Simulation summary

- Sr4Mg5La [#123]: DFT (r2SCAN) cell volume V (Z = 1) 357.2 Å³, volume per atom 35.72 Å³
- Co2MnIn [Fm-3m]: hybrid DFT (HSE06) (remark: doubtful) volume of the conventional unit cell 247.4 Å³, number of formula units Z 4, volume per atom 15.46 Å³
- CaAuSi [#187]: HSEsol (remark: doubtful: it relaxed to a cell whose proportions differ from the given one's by over 8%) unit-cell volume 59.62 Å³, number of atoms in the cell 3
- ScAuIn [P-62m]: PET-OMat-S (machine-learned potential) cell volume V (9 atoms) 187.8 Å³
- Na3SbO3 [#217]: DFT (r2SCAN) cell volume 847.8 Å³, number of atoms in the cell 56
- LiHfPtIn [#216]: r2SCAN+rVV10 unit cell volume 268.2 Å³, number of formula units Z 4
- Pt2Ni2GeSi [#99]: hybrid DFT (HSE06) unit-cell volume 77.89 Å³, number of formula units Z 1, volume per atom 12.98 Å³
- HgZrO3 [#167]: DFT (r2SCAN) unit cell volume (hexagonal axes) 398.4 Å³, number of formula units Z 6, volume per atom 13.28 Å³
- Ti2Pt2GeSi [P-4m2]: hybrid DFT (HSE06) unit-cell volume 102.0 Å³, number of formula units Z 1, volume per atom 17.00 Å³
- Ca3YZr2N6 [C2/m]: DFT (r2SCAN) unit cell volume (Z = 2) 331.9 Å³, volume per atom 13.83 Å³
- KY(TeO3)2 [#62]: MS2 cell volume V 701.2 Å³, number of formula units Z 4, volume per atom 17.53 Å³
- EuOs4Sb12 [#204]: DFT (r2SCAN) unit cell volume (34 atoms) 823.4 Å³
- MnRuCo2Ni4 [#25]: DFT (PBEsol) cell volume V 87.10 Å³, number of formula units Z 1
- Mn2InGa [#123]: hybrid DFT (HSE06) cell volume 73.12 Å³, number of atoms in the cell 4
- K2NiF4-type Sr2TiO4: DFT (PBE) unit-cell volume 194.6 Å³, number of atoms in the cell 14, volume per atom 13.90 Å³
- CsCl-type ScAg: DFT (PBE) unit cell volume 40.53 Å³, number of atoms in the cell 2
- Pt2AlCu9 [P4/mmm]: MACE-MPA-0 (machine-learned potential) cell volume 153.6 Å³, number of formula units Z 1
- Sr4SbBr5 [#12]: hybrid DFT (HSE06) unit cell volume (Z = 2) 788.8 Å³
- Ba3Sr3La2In8 [#139]: hybrid DFT (HSE06) unit cell volume (32 atoms) 1118 Å³
- K2SiN2 [#72]: hybrid DFT (HSE06) cell volume V 334.4 Å³, number of formula units Z 4
- Zn4GaSn [#47]: DFT (PBEsol) volume of the conventional unit cell 101.8 Å³, number of atoms in the cell 6, volume per atom 16.97 Å³
- Cd2MnO4 [#55]: r2SCAN+U volume of the conventional unit cell (Z = 2) 160.7 Å³
- brownmillerite-type Ca2Al2O5: DFT (r2SCAN) unit cell volume 407.5 Å³, number of formula units Z 4, volume per atom 11.32 Å³
- Li2GeSe3 [#36]: DFT (r2SCAN) cell volume V 574.3 Å³, number of formula units Z 4
- AgPbTe2 [#227]: r2SCAN+rVV10 unit cell volume (Z = 16) 1825 Å³, volume per atom 28.51 Å³
- NaSnAs [#186]: DFT (PBEsol) unit-cell volume (6 atoms) 161.3 Å³
- 1T-SnSe2 [#164]: r2SCAN+D3(BJ) cell volume V (Z = 1) 78.89 Å³, volume per atom 26.30 Å³
- CsRbK2BeAs2 [#160]: DFT (r2SCAN) conventional cell volume (hexagonal axes, 21 atoms) 798.5 Å³
- ErVO3 [#221]: DFT (PBEsol) cell volume V (Z = 1) 53.55 Å³
- SrBePH [#129]: DFT (r2SCAN) cell volume V (8 atoms) 127.8 Å³
- Li2FeCrO4 [#74]: r2SCAN+U unit cell volume 285.1 Å³, number of atoms in the cell 32
- Ba6InGaO10 [#121]: DFT (r2SCAN) unit cell volume 638.8 Å³, number of atoms in the cell 36, volume per atom 17.74 Å³